Ga$_{2}$Te$_{2}$IBr in Cm by r²SCAN shifted to the HSE06 gap + spin-orbit coupling → static refractive index n(0) 2.40, high-frequency dielectric constant 5.74, refractive index n (λ = 589 nm) 2.62, double refraction at long wavelengths 0.158, birefringence at 589 nm 0.278, direct absorption onset at α = 1 μm⁻¹ 2.11 eV
Sr2BiPtO6 in C2/m by r²SCAN shifted to the HSE06 gap → calculated energy difference ΔE (absorption onset minus band gap) 0.15 eV, direct absorption onset at α = 10 μm⁻¹ 2.09 eV, ideal solar conversion efficiency of a 0.5 micron thick PV cell without phonon-assisted absorption 19.2 %